1. Hg<sub>3</sub>HfTe<sub>2</sub>F<sub>6</sub> [P-3m1, No. 164]: r2SCAN+rVV10 energy above the ground-state hull 30 meV per atom, energy of cohesion 3.80 eV/atom, ρ 7.47 g/cm^3, formation energy per atom including spin-orbit coupling -2.195 eV/atom
2. LaMg<sub>2</sub>Cu<sub>2</sub>Sn<sub>2</sub> [R-3m, No. 166]: r²SCAN 5d orbital population per La atom (occupied states) 2.3, E<sub>F</sub>-referenced center of mass of the occupied La 5d partial DOS -2.22 eV, 4f orbital population per La atom (occupied states) 0.1, E<sub>F</sub>-referenced center of mass of the occupied La 4f partial DOS -1.79 eV, 3d orbital population per Cu atom (occupied states) 9.8, E<sub>F</sub>-referenced center of mass of the occupied Cu 3d partial DOS -3.28 eV
3. SrAg<sub>2</sub>SnSi [I4mm, No. 107]: PBEsol formation energy -0.36 eV/atom
4. MoAlB MAB phase [Cmcm], holes: r2SCAN+SOC (remark: The undoped crystal's own electrons and holes change the coefficient by 10 μV/K or more up to 10²¹ per cm³ at 300 K, up to 10²¹ at 600 K and up to 10²¹ at 900 K, and the second set's often at heavier doping and lower temperature too. Those values, of which some even have their sign reversed, hang on the overlap, and on giving electrons and holes the same relaxation time. r2SCAN can close a real gap. HSE06 gives these bands no gap) thermopower at 300 K for a doping level of 1e+18 cm⁻³ -13 uV/K, thermopower at 300 K for a doping level of 1e+19 cm⁻³ -13 uV/K, thermopower at 300 K for a doping level of 1e+20 cm⁻³ -13 uV/K, thermopower at 300 K for a doping level of 1e+21 cm⁻³ -12 uV/K